{"compound": "K3Ac3ZrS8", "space_group": "R-3m, no. 166", "method": "r2SCAN+rVV10", "hole effective mass mh* in the (001) plane [m₀]": 2.5, "effective mass of holes in the c direction [m₀]": 4.8}